Simulation summary

* TaFe2 [I4/mmm]: r²SCAN cell volume V (6 atoms) 81.66 Å³, volume per atom 13.61 Å³
* WMoTe4 [P-6m2]: DFT-LDA volume of the unit cell 142.9 Å³, number of atoms in the cell 6
* lithium hexafluorobismuthate (LiBiF₆) [R3̄]: r²SCAN volume of the unit cell (hexagonal axes, 24 atoms) 319.5 Å³
* CrTa₇ [R3̄m]: r²SCAN conventional cell volume (hexagonal axes) 841.0 Å³, number of atoms in the cell 48
* Co₄Fe [I4/m]: SevenNet-0 (machine-learned potential) unit cell volume (Z = 2) 110.3 Å³
* TiAg3 [I4/mmm]: DFT-LDA unit cell volume (Z = 2) 127.3 Å³
* CsSbZn [F4̄3m]: PET-OMat-S (machine-learned potential) conventional cell volume 439.1 Å³, number of atoms in the cell 12
* PbSnSe2 [Cmmm]: PET-OMAD-S (machine-learned potential) unit cell volume 876.6 Å³, number of formula units Z 8, volume per atom 27.39 Å³